r2SCAN gives TiPd8Zn2 (Immm, No. 71) a states at the Fermi level per eV per atom of its element (Ti 3d) of 0.72, a states at the Fermi level per eV per atom of its element (Pd 4d) of 0.23 and a states at the Fermi level per eV per atom of its element (Zn 3d) of 0.009.
r2SCAN+D3(BJ)-ATM predicts that a sheet of TiMoSe4 (Cm) (3 layers) has a cleavage energy of 0.35 J/m².
r2SCAN gives Sc3Ir2CuAl3 (P-62m, No. 189) a formation energy of -0.81 eV per atom.
r2SCAN+D3(BJ)-ATM gives ZnCdGa4O8 (C2/m) a computed band gap of 1.63 eV.
r2SCAN predicts that Hf5Ge4 (P63/mcm) has an interband ε2 (0.5 eV) of 45, an interband ε2 (0.75 eV) of 26, an interband ε2 (1 eV) of 25, an interband ε2 (1.25 eV) of 23, an interband ε2 (1.5 eV) of 22 and an interband ε2 (2 eV) of 22.
r2SCANh gives HfTiS3Se (Cm, No. 8) (+3.6% shear strain between [001] and [010]) a computed smallest direct gap of 0.913 eV.
r2SCAN gives RbScS2 (R-3m, No. 166) a density of 3.32 g/cm³, an energy above competing phases of -44 meV/atom and a cohesive energy of 4.67 eV/atom.
HSE06 predicts that BaLaNiO4 (I4mm, No. 107) (remark: doubtful: the run may have ended in a false, metastable or unconverged electronic or spin state) has a density of states within about 0.2 eV of the Fermi level of 0.081 states/eV per atom.
r2SCAN predicts that Mn2PdAu3 (Cmmm, No. 65) has an elastic constant (C44) of 60.1 GPa, an elastic constant (C55) of 74.1 GPa and an elastic constant (C66) of 28.3 GPa.
r2SCAN+rVV10 gives BaCdSbF (P4/nmm, No. 129) (at 300 K) a lattice thermal conductivity (a) of 2.9 W/(m K), a lattice thermal conductivity (b) of 2.9 W/(m K) and a lattice thermal conductivity (c) of 1.8 W/(m K).
HSE06 gives the (001) surface of RbSb2 (C2/m, No. 12) (Sb-terminated, with Rb beneath, from the bulk band edges) a surface electron affinity of 2.70 eV.
HSE06 predicts that the (100) surface of LiGaSi2O6 clinopyroxene (C2/c, No. 15) (O-terminated, with LiGa beneath, from the bulk band edges) has a surface electron affinity of 2.70 eV.
r2SCAN predicts that NbO2 (P-1, No. 2) has an absorption of a small sphere in water (400 to 700 nm) of 14 μm²/μm³ and an absorption of a small sphere in water (700 to 1350 nm) of 10 μm²/μm³.
r2SCAN+rVV10 predicts that AgP15 (P-1, No. 2) (at 600 K) has a lattice thermal conductivity of 1.5 W/(m K), an isotopically pure lattice thermal conductivity of 1.5 W/(m K), a lattice thermal conductivity in 100 nm grains of 1.3 W/(m K), a lattice thermal diffusivity of 0.78 mm²/s, an isochoric heat capacity of 1.95 MJ/(m³ K) and a heat capacity weighted anharmonic linewidth percent of frequency of 3.6.
r2SCAN predicts that SrPt2Ga4 (Pnma) has a field gradient Vzz (Sr) of 3.33 ×10²¹ V/m², a field gradient's asymmetry (Sr) of 0.75, a quadrupole coupling size (Sr) of 24.6 MHz and a highest NQR line (Sr) of 3.90 MHz.
PET-OMat-S (machine-learned potential) predicts that Hf4Fe2IrRh (P4/mmm, No. 123) (remark: without LO-TO splitting) has a highest zone-center phonon of 186 cm⁻¹.